PET-MAD-S 1.6 (machine-learned potential) run on SrCuSb (P63/mmc) finished: unit-cell volume = 156.5 Å³, number of formula units Z = 2